First-principles data

[GGA-PBEsol] B2NP (space group No. 160): volume of the conventional unit cell (hexagonal axes) = 104.5 Å³, number of formula units Z = 3
[SevenNet-0 (machine-learned potential)] Hf7Mo (space group No. 123): volume of the conventional unit cell (Z = 1) = 172.3 Å³
[r2SCAN meta-GGA] Zr2AgAuIn4 (space group Amm2): volume of the conventional unit cell = 333.6 Å³, number of atoms in the cell = 16
[HISS] Ti3NO2 (space group No. 164): volume of the conventional unit cell (Z = 1) = 56.71 Å³, volume per atom = 9.451 Å³